At the HSE06 level, MnSn2I6 in P-31m shows a computed energy band gap of an isolated layer of 2.86 eV.
At the HSE06 level, CuAsSe2 in Cm shows a computed energy band gap of an isolated layer of 0.56 eV.